| compound | symmetry | system | theory | remark | result | experiment |
|---|---|---|---|---|---|---|
| B2CS | No. 122 | C(i), at the defect's most favorable μ limit | r2SCAN with HSE06 band edges | further charges may be stable | defect formation energy with EF halfway between the VBM and CBM 5.02 eV | - |
| Al2NP | No. 26 | - | r2SCAN | - | theoretical energy gap 1.00 eV | - |
| barium monoferrite (BaFe2S4) | No. 87 | - | r2SCAN | - | magnetic ordering temperature in the mean-field approximation 2170 K; Curie-Weiss temperature θCW -2500 K; magnon bandwidth 262 meV; fastest spin-wave speed 110 km/s; lowest magnon propagation speed 26 km/s | - |
| PbZnBP2O9 | No. 2 | - | r2SCAN | - | C11 96.5 GPa; C12 33.4 GPa; C13 52.2 GPa; C22 79.0 GPa; C23 59.5 GPa; C33 132 GPa | - |
| Li2SnTeO6 | No. 34 | - | r2SCAN | signs depend on the cell's orientation | electronic part of the linear electro-optic coefficient r13 0.26 pm/V; electronic part of the linear electro-optic coefficient r51 0.23 pm/V; electronic part of the linear electro-optic coefficient r42 -0.38 pm/V; electronic part of the linear electro-optic coefficient r23 -0.38 pm/V; electronic part of the linear electro-optic coefficient r33 0.10 pm/V | - |
| Y2Pt4In3Sn | No. 115 | - | r2SCAN | - | shear modulus μ 27.8 GPa; Young modulus 77.4 GPa; Poisson ratio (ν) 0.39; ρ 11 g/cm3; B 118 GPa; universal anisotropy 0.57 | - |
| Ta3WRu2 (101) | No. 123 | film thickness 6.0 Å | PBEsol | - | electronic DOS in a window of about ±0.2 eV centered on the Fermi energy 1.093 states/eV per atom | - |
| K2NiF4-type barium orthostannate | - | V(Ba) | r2SCAN with HSE06 band edges | - | transition level ε(−1/−2) measured from the VBM 1.26 eV; transition level ε(−1/−2) measured down from the CBM 3.11 eV | - |
| ErZr2Fe9 | R-3m | - | r2SCAN | - | shear modulus μ 79 GPa; Young modulus 199 GPa | - |
| Fe2Ni9Zn | No. 123 | - | r2SCAN | - | Js 1.05 T; spin polarization ratio at the Fermi level -35 % | - |
| Ta4Nb4Ni3Pd | I4mm | - | PBEsol | - | theoretical energy gap 0.00 eV | - |
| cubic BeTe(110)/tetragonal AgInS2(110) junction, lattice match 2 | - | - | HSE06 | this method missed its lab check | VBM of BeTe relative to AgInS2 0.38 eV; CBM of BeTe relative to AgInS2 1.30 eV | - |
| Ba4Gd2Cd3S10 | No. 36 | - | r2SCAN+rVV10 | - | net spin moment 0.00 Bohr magnetons per atom | - |
| Pb3ZrTi2O9 | No. 25 | V(Zr) | r2SCAN with HSE06 band edges | further charges may be stable | zero-phonon energy for electron capture at a centre of charge 0 2.62 eV; relaxation energy for electron capture in charge state 0 0.94 eV; average phonon energy for electron capture in charge state 0 116 meV; configuration-coordinate crossing-point barrier for electron capture by the 0 charge state 0.74 eV; PL peak position for radiative electron capture by the 0 charge state 1.68 eV; PL FWHM (300 K, electron capture, initial charge 0) 0.79 eV | - |
| LiSiF5 | C2/c | (001) surface | r2SCAN+rVV10 | - | specific surface energy 0.25 J/m² | - |
| TiNbCP | No. 186 | - | r2SCAN | - | unscreened plasma energy of the conduction electrons 2.73 eV; lowest bulk plasmon energy 21.26 eV; solar absorptance of an opaque sample 45 %; daylight transmission at 10 nm thickness 24 %; width of the hyperbolic region 0.00 eV; mean interband ε″ (800–2500 nm) 40 | - |
| rhombohedral bismuth telluride | No. 166 | Mg(Bi) | HSE06 | - | transition level ε(0/−1) measured from the VBM 0.00 eV; transition level ε(0/−1) measured down from the CBM 0.87 eV | - |
| PbMnIn2I6 | No. 146 | - | HSE06 | - | theoretical energy gap 2.69 eV | - |
| lithium thiophosphate | No. 215 | - | HSE06 | - | mean atomic volume 27.0 Å^3/atom | - |
| KSb4F13 | No. 82 | - | r2SCAN | - | E above hull 0.0 meV per atom; atomization energy per atom 3.83 eV/atom; ρ 4.42 g/cm3; E_form (SOC) -2.576 eV/atom | density 4.32 g/cm³ (measured density) |
| Sc2Hf4C3S3 | C2/c | - | HSE06 | - | theoretical energy gap 0.00 eV | - |
| BiInS3 | No. 62 | Bi(i) | r2SCAN+rVV10 with HSE06 band edges | further charges may be stable; From another starting structure this defect rearranged the whole cell, so a lower form exists, its energies are upper limits, and its levels may be wrong | transition level ε(+3/+1) measured from the VBM 1.55 eV; transition level ε(+3/+1) measured down from the CBM 0.62 eV | - |
| ScHfIn | No. 107 | - | r2SCAN | - | R(450 nm) 52 %; R(550 nm) 52 %; R(633 nm) 53 %; R(650 nm) 53 % | - |
| theta-TaN | P-6m2 | +2.25% shear strain between [1-100] and [11-20] | optB88-vdW | - | electronic DOS in a window of about ±0.2 eV centered on the Fermi energy 0.029 states/eV per atom | - |